DFT results

| Formula | Space group | System | Functional | Result |
|---|---|---|---|---|
| tetragonal Zn₄O₃S | I4̄2m | hole carriers | HSE06 + spin-orbit coupling | (PF/τ)_max (300 K) 23 ×10¹⁰ W/(m K² s); (PF/τ)_max (600 K) 60 ×10¹⁰ W/(m K² s); (PF/τ)_max (900 K) 84 ×10¹⁰ W/(m K² s) |
| tetragonal VIr₂Pt | P4/mmm | - | r²SCAN | zz component of the V electric-field-gradient tensor in its principal axis system 0.67 ×10²¹ V/m²; vanadium electric field gradient (EFG) asymmetry parameter 0.00; V NQCC (absolute value) 0.846 MHz; highest nuclear quadrupole resonance frequency of vanadium 0.181 MHz |